Calculated properties

Crystal & Space group & Theory & Result \\
\hline
TlPbGeTe3 & No. 11 & r2SCAN+rVV10 & Ge quadrupolar coupling magnitude 31.9 MHz; highest NQR transition frequency for Ge 5.29 MHz \\
intermetallic La2CuAl3 & No. 194 & r²SCAN & Cu quadrupolar coupling magnitude 2.09 MHz; highest NQR transition frequency for Cu 1.04 MHz; principal component of the electric field gradient at the aluminum site 1.51 ×10²¹ V/m²; η_Q(Al) 0.00; Al quadrupolar coupling magnitude 5.34 MHz; highest NQR transition frequency for Al 1.60 MHz \\
LaBi2O4At & No. 123 & r²SCAN & Bi quadrupolar coupling magnitude 163 MHz; highest NQR transition frequency for Bi 27.2 MHz; principal component of the electric field gradient at the oxygen site 7.96 ×10²¹ V/m²; η_Q(O) 0.76; O quadrupolar coupling magnitude 4.92 MHz; highest NQR transition frequency for O 1.36 MHz \\
ReO2 & Pbcn & r²SCAN & O quadrupolar coupling magnitude 4.87 MHz; highest NQR transition frequency for O 1.38 MHz \\
Cs2Au2GeS4 & No. 70 & r2SCAN+rVV10 & Ge quadrupolar coupling magnitude 5.99 MHz; highest NQR transition frequency for Ge 0.995 MHz; principal component of the electric field gradient at the sulfur site -14.1 ×10²¹ V/m²; η_Q(S) 0.80; S quadrupolar coupling magnitude 23.7 MHz; highest NQR transition frequency for S 13.0 MHz \\
intermetallic Zr3Pd2Zn & No. 123 & r²SCAN & Zn quadrupolar coupling magnitude 3.93 MHz; highest NQR transition frequency for Zn 1.18 MHz \\
(O2)Zn2F5 & No. 65 & r²SCAN & O quadrupolar coupling magnitude 8.57 MHz; highest NQR transition frequency for O 2.56 MHz \\
intermetallic Ta2Mn3Co & No. 166 & r²SCAN & Mn quadrupolar coupling magnitude 25.1 MHz; highest NQR transition frequency for Mn 7.51 MHz; principal component of the electric field gradient at the cobalt site -5.15 ×10²¹ V/m²; η_Q(Co) 0.00; Co quadrupolar coupling magnitude 52.3 MHz; highest NQR transition frequency for Co 11.2 MHz \\
CsRbAgBi & P21/m & r2SCAN+rVV10 & Bi quadrupolar coupling magnitude 250 MHz; highest NQR transition frequency for Bi 39.5 MHz \\
rubidium europium chloride RbEuCl3 & No. 62 & r2SCAN+rVV10 & Eu quadrupolar coupling magnitude 29.6 MHz; highest NQR transition frequency for Eu 7.97 MHz \\
intermetallic V4InAl & No. 123 & r²SCAN & Al quadrupolar coupling magnitude 8.27 MHz; highest NQR transition frequency for Al 2.48 MHz \\
TaS2Br & No. 63 & r2SCAN+rVV10 & S quadrupolar coupling magnitude 5.26 MHz; highest NQR transition frequency for S 2.82 MHz; principal component of the electric field gradient at the bromine site -30.0 ×10²¹ V/m²; η_Q(Br) 0.30; Br quadrupolar coupling magnitude 224 MHz; highest NQR transition frequency for Br 114 MHz \\
C13H10BrNO & No. 2 & r2SCAN+rVV10 & N quadrupolar coupling magnitude 3.59 MHz; highest NQR transition frequency for N 2.91 MHz; principal component of the electric field gradient at the bromine site 73.4 ×10²¹ V/m²; η_Q(Br) 0.11; Br quadrupolar coupling magnitude 548 MHz; highest NQR transition frequency for Br 275 MHz \\
lithium barium bismuth selenide LiBaBiSe3 & No. 11 & r2SCAN+rVV10 & Ba quadrupolar coupling magnitude 24.5 MHz; highest NQR transition frequency for Ba 13.9 MHz; principal component of the electric field gradient at the bismuth site -11.2 ×10²¹ V/m²; η_Q(Bi) 0.25; Bi quadrupolar coupling magnitude 115 MHz; highest NQR transition frequency for Bi 19.0 MHz \\
lithium lanthanum zirconium nitride LiLaZr2N4 & No. 63 & r²SCAN & La quadrupolar coupling magnitude 39.5 MHz; highest NQR transition frequency for La 7.66 MHz; principal component of the electric field gradient at the zirconium site -3.84 ×10²¹ V/m²; η_Q(Zr) 0.85; Zr quadrupolar coupling magnitude 16.4 MHz; highest NQR transition frequency for Zr 4.44 MHz \\
strontium copper scandium telluride SrCuScTe3 & No. 11 & r2SCAN+rVV10 & Cu quadrupolar coupling magnitude 6.76 MHz; highest NQR transition frequency for Cu 3.43 MHz; principal component of the electric field gradient at the scandium site -0.94 ×10²¹ V/m²; η_Q(Sc) 0.13; Sc quadrupolar coupling magnitude 4.99 MHz; highest NQR transition frequency for Sc 1.07 MHz \\
Li2ZrSe2S & No. 71 & r²SCAN & Zr quadrupolar coupling magnitude 14.3 MHz; highest NQR transition frequency for Zr 4.08 MHz; principal component of the electric field gradient at the selenium site -4.02 ×10²¹ V/m²; η_Q(Se) 0.21; principal component of the electric field gradient at the sulfur site 3.19 ×10²¹ V/m²; η_Q(S) 0.04 \\
BaGa2Sb2O7 & No. 155 & r²SCAN & Ga quadrupolar coupling magnitude 5.00 MHz; highest NQR transition frequency for Ga 2.50 MHz; principal component of the electric field gradient at the antimony site -34.1 ×10²¹ V/m²; η_Q(Sb) 0.00; Sb quadrupolar coupling magnitude 448 MHz; highest NQR transition frequency for Sb 134 MHz \\
magnesium palladium bismuth antimonide Mg2Pd4BiSb & No. 166 & r²SCAN & Bi quadrupolar coupling magnitude 25.6 MHz; highest NQR transition frequency for Bi 4.26 MHz; principal component of the electric field gradient at the antimony site -2.06 ×10²¹ V/m²; η_Q(Sb) 0.00; Sb quadrupolar coupling magnitude 27.0 MHz; highest NQR transition frequency for Sb 8.11 MHz \\
RbAsS3 & No. 4 & r2SCAN+rVV10 & As quadrupolar coupling magnitude 174 MHz; highest NQR transition frequency for As 88.2 MHz \\
HfCuSiP & No. 129 & r²SCAN & Cu quadrupolar coupling magnitude 8.25 MHz; highest NQR transition frequency for Cu 4.12 MHz; principal component of the electric field gradient at the silicon site -4.88 ×10²¹ V/m²; η_Q(Si) 0.00; principal component of the electric field gradient at the phosphorus site 4.15 ×10²¹ V/m²; η_Q(P) 0.00 \\
zirconium copper arsenide Zr2CuAs4 & No. 115 & r²SCAN & Cu quadrupolar coupling magnitude 4.74 MHz; highest NQR transition frequency for Cu 2.37 MHz \\
Hf2TiPd4Sb4 & I-42m & r²SCAN & Ti quadrupolar coupling magnitude 5.15 MHz; highest NQR transition frequency for Ti 1.10 MHz \\
barium scandium gallium oxide Ba3ScGa2O8 & No. 12 & r²SCAN & Ga quadrupolar coupling magnitude 9.39 MHz; highest NQR transition frequency for Ga 4.70 MHz \\
intermetallic Sc3PtGa2Al3 & No. 189 & r²SCAN & Ga quadrupolar coupling magnitude 18.9 MHz; highest NQR transition frequency for Ga 9.47 MHz; principal component of the electric field gradient at the aluminum site -1.50 ×10²¹ V/m²; η_Q(Al) 0.58; Al quadrupolar coupling magnitude 5.33 MHz; highest NQR transition frequency for Al 1.51 MHz \\
intermetallic Rb2MgZnBi2 & No. 72 & r2SCAN+rVV10 & Mg quadrupolar coupling magnitude 1.53 MHz; highest NQR transition frequency for Mg 0.457 MHz; principal component of the electric field gradient at the zinc site 0.76 ×10²¹ V/m²; η_Q(Zn) 0.12; Zn quadrupolar coupling magnitude 2.25 MHz; highest NQR transition frequency for Zn 0.672 MHz \\
indium thorium chloride In2ThCl6 & No. 14 & r2SCAN+rVV10 & Th quadrupolar coupling magnitude 402 MHz; highest NQR transition frequency for Th 115 MHz \\
VCu4ZnAl2 & P4/mmm & r²SCAN & Cu quadrupolar coupling magnitude 10.4 MHz; highest NQR transition frequency for Cu 5.22 MHz; principal component of the electric field gradient at the zinc site 2.37 ×10²¹ V/m²; η_Q(Zn) 0.05; Zn quadrupolar coupling magnitude 7.00 MHz; highest NQR transition frequency for Zn 2.10 MHz \\
ZnNi2SbO6 & No. 146 & r2SCAN+U & Sb quadrupolar coupling magnitude 68.5 MHz; highest NQR transition frequency for Sb 20.0 MHz \\
CuBC4N4 & P-43m & r²SCAN & N quadrupolar coupling magnitude 3.25 MHz; highest NQR transition frequency for N 2.44 MHz \\
sodium bismuth manganese selenide NaBiMnSe3 & No. 11 & r2SCAN+rVV10 & Bi quadrupolar coupling magnitude 149 MHz; highest NQR transition frequency for Bi 24.7 MHz; principal component of the electric field gradient at the manganese site -0.79 ×10²¹ V/m²; η_Q(Mn) 0.83; Mn quadrupolar coupling magnitude 6.30 MHz; highest NQR transition frequency for Mn 1.71 MHz \\
ScTa2S6 & C2/m & r2SCAN+rVV10 & Ta quadrupolar coupling magnitude 908 MHz; highest NQR transition frequency for Ta 192 MHz \\